Calculated properties

tetragonal CsRbAg2H4 (space group I-4, tetragonal) by r²SCAN → net moment 0.00 μB/formula unit
hexagonal MnNiP (space group P-62m, hexagonal) by PBE (remark: other calculations of this phase find no net moment) → total magnetic moment 2.35 μB per formula unit